W3Te2Se4 (#187) by HSE06 with spin–orbit coupling => intrinsic thermopower at 600 K with a scattering rate proportional to the density of states 70 μV K⁻¹, intrinsic thermopower at 900 K with a scattering rate proportional to the density of states 6 μV K⁻¹
InTi2C MAX phase by HSE06 with spin–orbit coupling => intrinsic thermopower at 900 K with a scattering rate proportional to the density of states 12 μV K⁻¹
SnZnAg2Te3S (#8) by HSE06 with spin–orbit coupling => intrinsic thermopower at 300 K with a scattering rate proportional to the density of states -623 μV K⁻¹, intrinsic thermopower at 600 K with a scattering rate proportional to the density of states -326 μV K⁻¹, intrinsic thermopower at 900 K with a scattering rate proportional to the density of states -215 μV K⁻¹
Ba2ZnZrS5 (Cmc21) by r²SCAN with spin–orbit coupling (remark: The undoped crystal's own electrons and holes change the coefficient by 10 μV/K or more up to 10¹⁸ per cm³ at 900 K, and the second set's often at heavier doping and lower temperature too. Those values hang on the gap, and on giving electrons and holes the same relaxation time. r2SCAN usually makes a gap too narrow. HSE06 gives these bands a gap of 1.78 eV) => intrinsic thermopower at 600 K with a scattering rate proportional to the density of states -886 μV K⁻¹, intrinsic thermopower at 900 K with a scattering rate proportional to the density of states -673 μV K⁻¹
Ca3GaN3 (P63/m) by r²SCAN with spin–orbit coupling (remark: The undoped crystal's own electrons and holes change the coefficient by 10 μV/K or more up to 10¹⁸ per cm³ at 900 K, and the second set's often at heavier doping and lower temperature too. Those values hang on the gap, and on giving electrons and holes the same relaxation time. r2SCAN usually makes a gap too narrow. HSE06 gives these bands a gap of 1.86 eV) => intrinsic thermopower at 900 K with a scattering rate proportional to the density of states -687 μV K⁻¹
GaBa2GeN (#11) by r²SCAN with spin–orbit coupling (remark: The undoped crystal's own electrons and holes change the coefficient by 10 μV/K or more up to 10¹⁹ per cm³ at 300 K, up to 10²⁰ at 600 K and up to 10²⁰ at 900 K, and the second set's often at heavier doping and lower temperature too. Those values hang on the gap, and on giving electrons and holes the same relaxation time. r2SCAN usually makes a gap too narrow. HSE06 gives these bands a gap of 0.37 eV) => intrinsic thermopower at 300 K with a scattering rate proportional to the density of states 99 μV K⁻¹, intrinsic thermopower at 600 K with a scattering rate proportional to the density of states 90 μV K⁻¹, intrinsic thermopower at 900 K with a scattering rate proportional to the density of states 75 μV K⁻¹
Cr2ScAgO8 (#119) by r²SCAN with spin–orbit coupling (remark: The undoped crystal's own electrons and holes change the coefficient by 10 μV/K or more up to 10¹⁸ per cm³ at 600 K and up to 10¹⁹ at 900 K, and the second set's often at heavier doping and lower temperature too. Those values, of which some even have their sign reversed, hang on the gap, and on giving electrons and holes the same relaxation time. r2SCAN usually makes a gap too narrow. HSE06 gives these bands a gap of 1.73 eV) => intrinsic thermopower at 600 K with a scattering rate proportional to the density of states -582 μV K⁻¹, intrinsic thermopower at 900 K with a scattering rate proportional to the density of states -418 μV K⁻¹
ZrZnSr2S5 (#36) by r²SCAN with spin–orbit coupling (remark: The undoped crystal's own electrons and holes change the coefficient by 10 μV/K or more up to 10¹⁸ per cm³ at 900 K, and the second set's often at heavier doping and lower temperature too. Those values hang on the gap, and on giving electrons and holes the same relaxation time. r2SCAN usually makes a gap too narrow. HSE06 gives these bands a gap of 1.73 eV) => intrinsic thermopower at 600 K with a scattering rate proportional to the density of states -551 μV K⁻¹, intrinsic thermopower at 900 K with a scattering rate proportional to the density of states -517 μV K⁻¹
RhPrGe3 (#107) by HSE => intrinsic thermopower at 300 K with a scattering rate proportional to the density of states 3 μV K⁻¹, intrinsic thermopower at 600 K with a scattering rate proportional to the density of states 1 μV K⁻¹, intrinsic thermopower at 900 K with a scattering rate proportional to the density of states 1 μV K⁻¹
chalcopyrite SnBeAs2 (#122) by HSE06 with spin–orbit coupling => intrinsic thermopower at 600 K with a scattering rate proportional to the density of states 305 μV K⁻¹, intrinsic thermopower at 900 K with a scattering rate proportional to the density of states 185 μV K⁻¹
Janus SnSeS by HSE06 with spin–orbit coupling => intrinsic thermopower at 900 K with a scattering rate proportional to the density of states -653 μV K⁻¹
half-Heusler BiIrHf by HSE06 with spin–orbit coupling => intrinsic thermopower at 300 K with a scattering rate proportional to the density of states -30 μV K⁻¹, intrinsic thermopower at 600 K with a scattering rate proportional to the density of states -29 μV K⁻¹, intrinsic thermopower at 900 K with a scattering rate proportional to the density of states -31 μV K⁻¹
ZnSr2SbP (#11) by HSE06 with spin–orbit coupling => intrinsic thermopower at 600 K with a scattering rate proportional to the density of states 787 μV K⁻¹, intrinsic thermopower at 900 K with a scattering rate proportional to the density of states 529 μV K⁻¹
HgAg2GeTe2Se2 (#5) by r²SCAN with spin–orbit coupling (remark: The undoped crystal's own electrons and holes change the coefficient by 10 μV/K or more up to 10¹⁸ per cm³ at 300 K, up to 10¹⁹ at 600 K and up to 10²⁰ at 900 K, and the second set's often at heavier doping and lower temperature too. Those values, of which some even have their sign reversed, hang on the gap, and on giving electrons and holes the same relaxation time. r2SCAN usually makes a gap too narrow. HSE06 gives these bands a gap of 0.46 eV) => intrinsic thermopower at 300 K with a scattering rate proportional to the density of states -248 μV K⁻¹, intrinsic thermopower at 600 K with a scattering rate proportional to the density of states -143 μV K⁻¹, intrinsic thermopower at 900 K with a scattering rate proportional to the density of states -103 μV K⁻¹
K5Te3 (#87) by HSE06 with spin–orbit coupling => intrinsic thermopower at 600 K with a scattering rate proportional to the density of states -706 μV K⁻¹, intrinsic thermopower at 900 K with a scattering rate proportional to the density of states -485 μV K⁻¹
InCa2N (#63) by r²SCAN with spin–orbit coupling (remark: The undoped crystal's own electrons and holes change the coefficient by 10 μV/K or more up to 10²¹ per cm³ at 300 K, up to 10²¹ at 600 K and up to 10²¹ at 900 K, and the second set's often at heavier doping and lower temperature too. Those values hang on the overlap, and on giving electrons and holes the same relaxation time. r2SCAN can close a real gap. HSE06 gives these bands no gap) => intrinsic thermopower at 300 K with a scattering rate proportional to the density of states 0 μV K⁻¹, intrinsic thermopower at 600 K with a scattering rate proportional to the density of states -17 μV K⁻¹, intrinsic thermopower at 900 K with a scattering rate proportional to the density of states -32 μV K⁻¹
PbCaBa (#62) by r²SCAN with spin–orbit coupling (remark: The undoped crystal's own electrons and holes change the coefficient by 10 μV/K or more up to 10¹⁹ per cm³ at 600 K and up to 10²⁰ at 900 K, and the second set's often at heavier doping and lower temperature too. Those values, of which some even have their sign reversed, hang on the gap, and on giving electrons and holes the same relaxation time. r2SCAN usually makes a gap too narrow) => intrinsic thermopower at 300 K with a scattering rate proportional to the density of states -530 μV K⁻¹, intrinsic thermopower at 600 K with a scattering rate proportional to the density of states -278 μV K⁻¹, intrinsic thermopower at 900 K with a scattering rate proportional to the density of states -190 μV K⁻¹
Ag2CdSnTe2Se2 (Fmm2) by r²SCAN with spin–orbit coupling (remark: The undoped crystal's own electrons and holes change the coefficient by 10 μV/K or more up to 10¹⁹ per cm³ at 300 K, up to 10²⁰ at 600 K and up to 10²⁰ at 900 K, and the second set's often at heavier doping and lower temperature too. Those values, of which some even have their sign reversed, hang on the gap, and on giving electrons and holes the same relaxation time. r2SCAN usually makes a gap too narrow. HSE06 gives these bands a gap of 0.35 eV) => intrinsic thermopower at 300 K with a scattering rate proportional to the density of states -93 μV K⁻¹, intrinsic thermopower at 600 K with a scattering rate proportional to the density of states -55 μV K⁻¹, intrinsic thermopower at 900 K with a scattering rate proportional to the density of states -37 μV K⁻¹
Ti3Pb2O8 (#12) by r²SCAN with spin–orbit coupling => intrinsic thermopower at 900 K with a scattering rate proportional to the density of states 952 μV K⁻¹
Zn2CaAs2 (#164) by HSE06 with spin–orbit coupling => intrinsic thermopower at 600 K with a scattering rate proportional to the density of states 478 μV K⁻¹, intrinsic thermopower at 900 K with a scattering rate proportional to the density of states 266 μV K⁻¹
Ga2GeTe (#122) by HSE06 with spin–orbit coupling => intrinsic thermopower at 600 K with a scattering rate proportional to the density of states -800 μV K⁻¹, intrinsic thermopower at 900 K with a scattering rate proportional to the density of states -503 μV K⁻¹
Cu2AgPSe4 (#121) by HSE06 with spin–orbit coupling => intrinsic thermopower at 600 K with a scattering rate proportional to the density of states -981 μV K⁻¹, intrinsic thermopower at 900 K with a scattering rate proportional to the density of states -655 μV K⁻¹
Sb2SeS2 (#166) by HSE06 with spin–orbit coupling => intrinsic thermopower at 600 K with a scattering rate proportional to the density of states -629 μV K⁻¹, intrinsic thermopower at 900 K with a scattering rate proportional to the density of states -427 μV K⁻¹
SiP2Se6 (R3) by r²SCAN with spin–orbit coupling (remark: The undoped crystal's own electrons and holes change the coefficient by 10 μV/K or more up to 10¹⁸ per cm³ at 900 K, and the second set's often at heavier doping and lower temperature too. Those values hang on the gap, and on giving electrons and holes the same relaxation time. r2SCAN usually makes a gap too narrow. HSE06 gives these bands a gap of 1.72 eV) => intrinsic thermopower at 900 K with a scattering rate proportional to the density of states -664 μV K⁻¹